1. monoclinic MgTi₂S₄ (C2): DFT (r2SCAN) energy of formation -1.58 eV per atom
2. Zr6In2Al (P-62m): DFT (r2SCAN) quadrupole coupling size (Al) 3.73 MHz, highest NQR line (Al) 1.12 MHz
3. hexagonal Mg₆AuIn₂ (P6̄2m): DFT (r2SCAN) states at Fermi level with spin-orbit coupling 0.35 per eV per atom
4. Fe2Ir2Co2GaSi (P-4m2): DFT (LDA) energy of formation -0.27 eV per atom
5. monoclinic BaBiAlO₄ (P2₁/m), evaluated at temperature T = 300 K: DFT (r2SCAN) frequency below which heat is carried in 100 nm grains (50%) 50 cm-1, frequency below which heat is carried in 100 nm grains (90%) 445 cm-1
6. Cu7Ag2 (I4/mmm): DFT (r2SCAN) states at the Fermi level per eV per atom of its element (Cu 3d) 0.096, states at the Fermi level per eV per atom of its element (Ag 4d) 0.043
7. trigonal In₃Al₃Sb₂As₄ (P3m1): DFT-PBEsol energy of formation -0.20 eV per atom
8. tetragonal Ti₂WZn (P4/mmm): DFT (r2SCAN) electrons per atom (filled shells, Ti 3d) 3.0, band centre from the Fermi level (filled shells, Ti 3d) -1.48 eV, electrons per atom (filled shells, W 5d) 5.2, band centre from the Fermi level (filled shells, W 5d) -1.79 eV, electrons per atom (filled shells, Zn 3d) 9.9, band centre from the Fermi level (filled shells, Zn 3d) -7.07 eV
9. Ca4BiSbO (I4mm): r²SCAN and r²SCAN+rVV10 (remark: signs depend on the cell's orientation) ions' part of the Pockels coefficient (r13) 2.23 pm/V, ions' part of the Pockels coefficient (r33) 1.03 pm/V, ions' part of the Pockels coefficient (r51) 0.25 pm/V
10. LaYGa3 (Cmcm): DFT (r2SCAN) colour CIELAB (L*) 72, colour CIELAB (a*) 4, colour CIELAB (b*) -1, colour CIELAB (C*) 5
11. tetragonal Y₂Pt₃CuSi₄ (P4̄m2): DFT (r2SCAN) absorption of a small sphere in water (400 to 700 nm) 21 μm²/μm³, absorption of a small sphere in water (700 to 1350 nm) 6.9 μm²/μm³
12. trigonal IrGe₄(101̄0)/monoclinic Ag₂ZnSiS₄(010) stack: r²SCAN+rVV10 shortest distance across 2.45 Å, interface dipole -0.10 eV